| Crystal | Symmetry | Case | experiment | Method | Remark | Result |
|---|---|---|---|---|---|---|
| BaCO3 | R3m | +4.5% uniaxial strain along [0001], other dimensions held | - | GGA-PBE | - | mean electron mass 0.79 m_e |
| YRh$_3$Al | Pm$\bar{3}$m | - | - | PET-OMAD-S (machine-learned potential) | - | energy of formation -0.3 eV/atom |
| Nb$_3$Mo$_3$As$_7$Se$_7$ | R3m | - | - | a learned potential, on a structure that the potential relaxed and DFT didn't | - | volume by a learned potential, on a structure that it relaxed and DFT didn't 18.00 Å³ per atom; formation energy by a learned potential, on a structure that it relaxed and DFT didn't -0.591 eV per atom; energy above rivals by a learned potential, on a structure that it relaxed and DFT didn't 58 meV per atom |
| GaBPSb | P3m1 | - | - | PET-OMAD-S (machine-learned potential) | doubtful | mean lattice thermal conductivity at 300 K 50.12 W/(m K); lattice thermal conductivity across the c axis at 300 K 56.28 W/(m K); lattice thermal conductivity along the c axis at 300 K 37.80 W/(m K); mean lattice thermal conductivity at 300 K with a single isotope of each element 52.37 W/(m K) |
| rutile TiO2 | P42/mnm | -1% uniaxial strain along [100] | unstrained TiO2 (rutile, P42/mnm): electronic permittivity 7.37 (weighted mean over directions), refractive index 2.71 (at 500 nm) | GGA-PBEsol | - | mean electronic relative permittivity 7.968; long-wavelength refractive index (mean over directions) 2.823 |
| hafnium(IV) oxide | Pca2$_1$ | (001) plane strained biaxially by +1% | unstrained HfO2 (phase not stated): density 10.108 g/cm³ (X-ray diffraction) | GGA-PBEsol | - | lattice constant a 5.257 Å; lattice constant b 5.048 Å; lattice constant c 4.990 Å; density 10.56 g/cm³; mean distance to the nearest neighbour 2.061 Å; shortest distance from O to its first shell of neighbours 2.035 Å |
| PdGa2S4 | P21/c | - | - | HSE06 hybrid DFT | - | calculated band gap 2.6 eV |
| tripotassium antimonide | P6$_3$/mmc | - | - | PET-OMAD-S (machine-learned potential) | without LO-TO splitting | top optical phonon 130 cm-1 |